Simulation summary

Within DFT (r2SCAN), Mg₅PdZn₂ (#140) is found to have an E_above_hull of 67 meV per atom, a cohesive energy of the solid of 2.16 eV per atom, a N(EF) of 0.35 per eV per atom, a bare linear specific-heat coefficient γb of 6.56 mJ/(mol K²) and a mass per unit volume of 4.00 g cm⁻³. FeGeNi₂ (#216) was studied in DFT (r2SCAN), where its E_above_hull equals 111 meV per atom, its cohesive energy of the solid equals 4.55 eV per atom, its N(EF) equals 0.42 per eV per atom, its bare linear specific-heat coefficient γb equals 3.96 mJ/(mol K²) and its mass per unit volume equals 8.89 g cm⁻³.